{"formula": "Al2 O7 Si2", "sg": "C2/c, #15", "case": "V_Si", "xc": "r2SCAN with HSE06 band edges", "remark": "further charges may be stable", "no-phonon line energy for hole trapping by the defect in charge state -3 [eV]": 3.89, "structural relaxation energy after a defect of charge -3 captures a hole [eV]": 1.00, "average vibrational quantum for hole capture by a center of charge -3 [meV]": 71, "lower bound on the HR factor for hole capture at charge -3": 14.0, "classical hole capture barrier (q = -3) [eV]": 2.09, "vertical emission energy for radiative hole capture by the -3 state [eV]": 2.89}
{"formula": "Sc1 Se3 Y1", "sg": "C2/m, #12", "case": "Co_Sc, crystallographic site 2a located at 0, 0, 0", "xc": "r2SCAN+rVV10 with HSE06 band edges", "ZPL energy for electron capture by the 0 charge state [eV]": 0.88, "relaxation energy E_rel (electron capture, initial charge 0) [eV]": 0.40, "average phonon energy ⟨ħω⟩ for electron trapping at a defect of charge 0 [meV]": 22, "lower bound to the Huang-Rhys S factor for electron capture at a centre in charge state 0": 18.1, "classical electron capture barrier for charge state 0 [eV]": 0.15, "E_em (radiative e⁻ capture, initial charge 0) [eV]": 0.48}
{"formula": "cubic antiperovskite K3OI", "case": "V_I", "xc": "r2SCAN+rVV10 with HSE06 band edges", "ZPL energy for electron capture by the +1 charge state [eV]": 1.32, "relaxation energy E_rel (electron capture, initial charge +1) [eV]": 0.66, "average phonon energy ⟨ħω⟩ for electron trapping at a defect of charge +1 [meV]": 25, "lower bound to the Huang-Rhys S factor for electron capture at a centre in charge state +1": 26.2, "classical electron capture barrier for charge state +1 [eV]": 0.17, "E_em (radiative e⁻ capture, initial charge +1) [eV]": 0.66}
{"formula": "Cs2CdSn3Se8", "sg": "P212121", "case": "Se vacancy, site 4a at 0.03 0.87 0.46", "xc": "r2SCAN+rVV10 with HSE06 band edges", "remark": "further charges may be stable", "ZPL energy for electron capture by the +1 charge state [eV]": 1.71, "relaxation energy E_rel (electron capture, initial charge +1) [eV]": 0.77, "average phonon energy ⟨ħω⟩ for electron trapping at a defect of charge +1 [meV]": 14, "lower bound to the Huang-Rhys S factor for electron capture at a centre in charge state +1": 54.2, "classical electron capture barrier for charge state +1 [eV]": 0.29, "E_em (radiative e⁻ capture, initial charge +1) [eV]": 0.94}